Calculated properties

compound, symmetry, theory, result
TmPO4, "I41/amd, no. 141", r2SCAN, unit cell volume 275.3 Å³; number of atoms in the cell 24
SrNi2Ge2, "Fmmm, no. 69", MACE-MPA-0 (machine-learned potential), unit cell volume 362.4 Å³; number of atoms in the cell 20
Ca2RuGaN, "P4/mmm, no. 123", r²SCAN+SOC, unit-cell volume 93.26 Å³; number of formula units Z 1; volume per atom 18.65 Å³
beta-Ga2Se3, "Cc, no. 9", r²SCAN+D3, cell volume V 492.4 Å³; number of atoms in the cell 20
Sr2(CN2)Cl2, C2/m, r2SCAN, unit cell volume (Z = 2) 296.8 Å³
CoNiSi2, "P21, no. 4", MACE-MPA-0 (machine-learned potential), volume of the conventional unit cell 87.36 Å³; number of formula units Z 2; volume per atom 10.92 Å³
MnFe3Au2C2, Pm, PET-OMat-S (machine-learned potential), unit cell volume 93.61 Å³; number of atoms in the cell 8
Ba2Sc2O5, "Ima2, no. 46", r2SCAN, unit-cell volume 587.2 Å³; number of formula units Z 4
PbTiCSn, Pmm2, PBE+D3(BJ), cell volume V (4 atoms) 86.87 Å³
LuGaO3, Pm-3m, PBEsol, conventional cell volume (5 atoms) 53.79 Å³
CsMgScSe2S, "Cmcm, no. 63", r²SCAN+rVV10, volume of the conventional unit cell (Z = 4) 661.7 Å³
Zr4NiGa, "I422, no. 97", r²SCAN+rVV10, conventional cell volume (Z = 2) 229.3 Å³
SnGe4O9, "C2, no. 5", MACE-MPA-0 (machine-learned potential), volume of the conventional unit cell (28 atoms) 372.1 Å³
YScHfSe5, "C2/m, no. 12", r²SCAN+rVV10, unit cell volume 4229 Å³; number of formula units Z 20
TaAl2, "P6222, no. 180", r²SCAN+SOC, unit cell volume (9 atoms) 149.2 Å³
In5As2Sb3, "R3m, no. 160", r²SCAN+D4, cell volume (hexagonal axes) 964.4 Å³; number of formula units Z 3